CsCu2Br2Cl [Cmcm]
functional: r²SCAN+rVV10 shifted to the HSE06 gap
direct absorption edge (α = 1 μm⁻¹): 3.58 eV
computed absorption onset relative to the band gap: 0.30 eV
direct absorption edge (α = 10 μm⁻¹): 5.69 eV
absorption coefficient at 589 nm from direct transitions: 0.00 per μm
ideal solar cell efficiency for a 0.5 μm thick absorber with direct absorption only: 1.2 %

orthorhombic ordered YSi0.5Ge1.5 [C2221, #20]
functional: BEEF-vdW
average volume per atom: 21 Å³/atom

triclinic HgFeHF6 [P1, #1]
functional: r²SCAN+U
heat of formation: -2.0 eV atom⁻¹

tetragonal Ti4Co5Ga [P4/mmm, #123]
functional: r2SCAN
real part of the dielectric function at 633 nm: 14
ε″(633 nm): 21

ordered Hf0.5Zr0.5O2 [Pc, #7], H–H complex (H(i)–H(i)), chemically ordered alloy
functional: HSE06
remark: shallow levels aren't counted
most positive stable net charge: 2 e
most negative thermodynamically stable charge state: -2 e

tetragonal Na2ZnSnS4 [I-42m, #121]
functional: r2SCAN
average volume per atom: 25 Å³/atom

TiS [P63/mmc], -3.6% uniaxial strain along [1-100]
functional: PBEsol+DMFT
largest persistent d-electron local moment in the paramagnet: 0.154 Bohr magnetons
instantaneous d-shell moment (maximum over sites): 1.613 Bohr magnetons
quasiparticle mass enhancement: 1.243

Sr3AlAs3 [Cmce]
functional: r²SCAN+rVV10
principal EFG component Vzz at the Al site: -0.68 ×10²¹ V/m²
EFG asymmetry (Al): 0.80
Al quadrupolar coupling constant CQ (absolute value): 2.43 MHz
highest-frequency Al NQR line: 0.663 MHz

Sr2PdAgP2 [P-6m2]
functional: r2SCAN
stiffness coefficient c11: 145 GPa
stiffness coefficient c12: 70.7 GPa
stiffness coefficient c13: 32.2 GPa
stiffness coefficient c33: 98.5 GPa
stiffness coefficient c44: 32.9 GPa

monoclinic Ba3Sr2Si2N6 [C2/c, #15]
functional: r2SCAN
per-axis rms displacement of Ba atoms from equilibrium at 0 K: 0.039 Å
per-axis rms displacement of Sr atoms from equilibrium at 0 K: 0.041 Å
per-axis rms displacement of Si atoms from equilibrium at 0 K: 0.042 Å
per-axis rms displacement of N atoms from equilibrium at 0 K: 0.060 Å

BaCu2MnBr8 [C2/m]
functional: r²SCAN+U+rVV10
Bader partial charge averaged over Ba sites: 1.60 e
Bader partial charge averaged over Cu sites: 0.78 e
Bader partial charge averaged over Mn sites: 1.38 e
Bader partial charge averaged over Br sites: -0.57 e

orthorhombic ordered Cs0.5Li0.5PuSe2 [Cmcm, #63]
functional: HSE06
computed smallest direct gap: 1.81 eV

tetragonal Ce2Sc2Si2C [I4/mmm, #139]
functional: r2SCAN
interband ε2 at 0.5 eV: 23
interband ε2 at 0.75 eV: 18
interband ε2 at 1 eV: 16
interband ε2 at 1.25 eV: 19
interband ε2 at 1.5 eV: 19
interband ε2 at 2 eV: 14

ThNi2(10-11) contact to InI(111)
functional: r²SCAN+rVV10 with HSE06 band edges
remark: this method failed a lab check: a barrier's change between two metals on one substrate
n-SBH: 0.80 eV
p-SBH: 0.62 eV

HfPd2Pt [I4/mmm]
functional: r2SCAN
Pd quadrupolar coupling constant CQ (absolute value): 91.9 MHz
highest-frequency Pd NQR line: 27.6 MHz

trigonal AlBN2 [P3m1, #156], (0001)-plane biaxial strain: +1.5%, cell clamped out of plane
functional: PBEsol
mean distance to the closest neighbouring atom: 1.653 Å
shortest center-to-vertex distance in the B coordination polyhedron: 1.521 Å
longest B–neighbour distance in the first coordination sphere: 1.521 Å

tetragonal DyCuOSe [P4/nmm, #129]
functional: r²SCAN+rVV10
modulus of rigidity: 44 GPa
E: 115 GPa

MnAuBr6 [C2/m]
functional: r²SCAN+U+rVV10
heat of formation: -0.5 eV atom⁻¹

rhombohedral Pt3In2Te2 [R-3m, #166]
functional: PBEsol
wavenumber of the lowest-lying optical phonon at the Brillouin zone centre (negative if imaginary): -43.56 cm⁻¹

monoclinic Ba2SiSe4 [P21/m, #11], electron carriers
functional: HSE06 with spin–orbit coupling
Seebeck coefficient (1e+18 cm⁻³ doping, 300 K): -542 μV K⁻¹
Seebeck coefficient (1e+19 cm⁻³ doping, 300 K): -345 μV K⁻¹
Seebeck coefficient (1e+20 cm⁻³ doping, 300 K): -158 μV K⁻¹
Seebeck coefficient (1e+21 cm⁻³ doping, 300 K): -42 μV K⁻¹

ZnGa2Te2Se2 [P1], at 300 K
functional: r²SCAN+rVV10
phononic part of the thermal conductivity: 6.7 W/(m K)
lattice thermal conductivity without isotope scattering: 6.9 W/(m K)
κ_lat (grain size 100 nm): 3.4 W/(m K)
lattice component of thermal diffusivity: 4.6 mm²/s
CV/V: 1.47 MJ/(m³ K)
heat-capacity-weighted anharmonic linewidth (% of frequency): 0.83

PuOs2Si2 [I4/mmm]
functional: r2SCAN
average DOS within approximately ±0.2 eV of the Fermi level: 0.773 states/eV per atom
spin polarisation near the Fermi level: 17.87 %
maximum local spin moment: 5.020 Bohr magnetons

triclinic Tl2CN2 [P-1, #2]
functional: r²SCAN+rVV10
remark: without LO-TO splitting
maximum zone-center phonon frequency (no LO-TO splitting): 1950 cm⁻¹

cubic ScZrIrAg [F-43m, #216]
functional: r2SCAN
unscreened Drude plasma frequency ħω_p: 3.88 eV
lowest-energy plasmon: 12.86 eV
−ε1/ε2 at 633 nm: 0.04
solar-weighted absorptance of an optically thick sample: 45 %
VLT (10 nm film): 40 %
interband ε2 averaged over 800–2500 nm: 35

hexagonal BaAgSb [P63/mmc, #194], valence-band holes
functional: HSE06 with spin–orbit coupling
Seebeck coefficient (1e+18 cm⁻³ doping, 600 K): 219 μV K⁻¹
Seebeck coefficient (1e+19 cm⁻³ doping, 600 K): 161 μV K⁻¹
Seebeck coefficient (1e+20 cm⁻³ doping, 600 K): 74 μV K⁻¹

Mg4In [I4/m], (121) surface
functional: r2SCAN
work function φ: 3.8 eV

tetragonal K2SeBr6 [P4/mnc, #128], O atom occupying a Br lattice site (OBr), Wyck. 4e, frac. coords [0, 0, 0.24]
functional: r²SCAN+rVV10 with HSE06 band edges
unpaired-spin count for q = +1: 0.00
unpaired-spin count for q = 0: 1
unpaired-spin count for q = -1: 0.00

monoclinic Na3Ce2ScS6 [C2/m, #12]
functional: r2SCAN
Bader partial charge averaged over Na sites: 0.87 e
Bader partial charge averaged over Ce sites: 1.87 e
Bader partial charge averaged over Sc sites: 1.90 e
Bader partial charge averaged over S sites: -1.37 e

rhombohedral Zr2PS2 [R-3m, #166], Se atom occupying a S lattice site (SeS), 1 in every 14 substituted
functional: r²SCAN+D3(BJ)
average DOS within approximately ±0.4 eV of the Fermi level: 0.331 states/eV per atom

rhombohedral SrGe(BO3)2 [R-3, #148]
functional: r2SCAN
per-axis rms displacement of Sr atoms from equilibrium at 0 K: 0.041 Å
per-axis rms displacement of Ge atoms from equilibrium at 0 K: 0.034 Å
per-axis rms displacement of B atoms from equilibrium at 0 K: 0.050 Å
per-axis rms displacement of O atoms from equilibrium at 0 K: 0.054 Å

Ca2AcPaP4 [P2/m]
functional: r²SCAN+rVV10
effective mass of electrons: 0.45 mₑ

monoclinic C6F4I2 [P21/c, #14], pressurized to 1 GPa
functional: SOGGA11
computed minimum vertical band gap: 3.252 eV